DFT results

monoclinic Sn₂InAlBa₄As₂ [Pm, No. 6] was studied in SCAN (remark: doubtful: it includes the strain energy of another functional's geometry), where its formation energy equals -0.89 eV atom⁻¹. Within r2SCAN+rVV10, Pt2Te3 [R-3c] is found to have a formation energy of -0.29 eV atom⁻¹. Within DFT (r2SCAN), hexagonal AuCuSb₃ [P6̄c2, No. 188] is found to have a formation energy of 0.10 eV atom⁻¹. orthorhombic Cu₂SiS₃ [Imm2, No. 44] was studied in DFT (PBEsol), where its formation energy equals -0.49 eV atom⁻¹. Within r2SCAN+rVV10, orthorhombic TlCsTeSe₃ [Cmcm, No. 63] is found to have a formation energy of -0.49 eV atom⁻¹. orthorhombic In₄AgZn₃Zr₄ [Imm2, No. 44] was studied in PET-MAD-S 1.6 (machine-learned potential), where its formation energy equals -0.32 eV atom⁻¹. Within hybrid DFT (HSE06), cubic Ga₂SrH₆ [Pa3̄, No. 205] is found to have a formation energy of -0.18 eV atom⁻¹. Within DFT (r2SCAN), tetragonal CoPr₂BaS₅ [I4/mcm, No. 140] is found to have a formation energy of -2.00 eV atom⁻¹. cubic GaLa₃O₆ [Ia3̄, No. 206] (no spin) was studied in r2SCAN+rVV10, where its formation energy equals -3.11 eV atom⁻¹. Au4As4Se3S [P1] was studied in rev-vdW-DF2, where its formation energy equals -0.06 eV atom⁻¹. Within DFT (r2SCAN), monoclinic CuLaBaS₃ [P2₁/m, No. 11] is found to have a formation energy of -1.97 eV atom⁻¹. Within PET-OMAD-S (machine-learned potential), trigonal AlGa₄YN₆ [P3m1, No. 156] is found to have a formation energy of -0.81 eV atom⁻¹. rutile hafnia was studied in DFT (r2SCAN), where its formation energy equals -3.76 eV atom⁻¹. Experiment gives HfO2 (phase not stated) a formation enthalpy of -1140 kJ/mol (298 K). rhombohedral Sb₃S₄ [R3̄m, No. 166] was studied in optB88-vdW, where its formation energy equals -0.29 eV atom⁻¹. Within r2SCAN+U, monoclinic V₂HfO₆ [C2/m, No. 12] is found to have a formation energy of -2.89 eV atom⁻¹. Within DFT (r2SCAN), monoclinic AlZn₅Ag [C2/c, No. 15] is found to have a formation energy of 0.06 eV atom⁻¹. orthorhombic InY₃Te₂ [Immm, No. 71] was studied in DFT (r2SCAN), where its formation energy equals -1.26 eV atom⁻¹. Zr3Fe4Ge2 [P-62m] was studied in DFT (r2SCAN), where its formation energy equals -0.43 eV atom⁻¹. Within DFT (r2SCAN), LuScH2O2 [P-4m2] is found to have a formation energy of -2.42 eV atom⁻¹. Within DFT (r2SCAN), rhombohedral ZrCuNS [R3̄m, No. 166] is found to have a formation energy of -1.28 eV atom⁻¹. Within r2SCAN+rVV10, orthorhombic Ga₂Mg₃Sb₂TeSe₂ [Imm2, No. 44] is found to have a formation energy of -0.78 eV atom⁻¹. Ba6Sr2MgCa3 [Imm2] was studied in DFT (PBEsol), where its formation energy equals 0.03 eV atom⁻¹. triclinic C₁₄H₁₀N₂O₆V [P1̄, No. 2] was studied in r2SCAN+rVV10, where its formation energy equals -0.50 eV atom⁻¹. tetragonal BiAsS₄ [P4/n, No. 85] was studied in HSE06+D3, where its formation energy equals -0.10 eV atom⁻¹.